First-principles data

cubic Sc2O3 in Ia-3 | r²SCAN | ΔE_hull 0.0 meV per atom | E_coh 7.17 eV per atom | density ρ 3.85 g/cc [lab value: cohesive energy 7.07 eV per atom (heats of formation), density 3.864 g/cm³ (body-centred cubic)]